Simulation summary

r²SCAN+rVV10 run on HgSn2As2 [R-3m] finished: exfoliation energy = 39.6 meV/Å², exfoliation energy = 111 meV/atom, exfoliation energy from a better stacking = 45.1 meV/Å², layer states at Fermi level = 0.26 per eV per atom, layer work function = 4.96 eV
r2SCAN run on Li2SrCaBi2 [P-3m1] finished: r2SCAN gap without the coupling = 0.65 eV
r²SCAN+rVV10 run on Na3Bi2NpSe6 [C2/m] finished: volume = 26.5 Å³/atom
HSE06+SOC run on MgBeTe2 [Pmn21], electron transport finished: highest power factor over relaxation time (with a coefficient of at least 100 microvolt per K, 300 K) = 3.7 ×10¹⁰ W/(m K² s), highest power factor over relaxation time (with a coefficient of at least 100 microvolt per K, 600 K) = 20 ×10¹⁰ W/(m K² s)
HSE06+SOC run on In0.6875Al0.3125P/InAs0.25P0.75, (001) orientation, at the in-plane lattice constant of InP finished: electron barrier from the first layer into the second = -0.533 eV, hole barrier from the first layer into the second = -0.208 eV, calculated first layer's gap = 1.835 eV, calculated second layer's gap = 1.094 eV
r2SCAN run on spinel copper cobaltite, neutral F interstitial (F_{i}), 28-atom cell, from the pure elements finished: formation energy = 0.31 eV
r²SCAN+rVV10 run on La3YTe6 [P21/c] finished: formation energy = -1.77 eV/atom
LDA run on Au3NbS3Te [R3m] finished: formation energy = -0.29 eV/atom